Calculated properties

ErPt (Pm-3m) by r²SCAN (remark: 4f levels left out) => computed energy gap 0.00 eV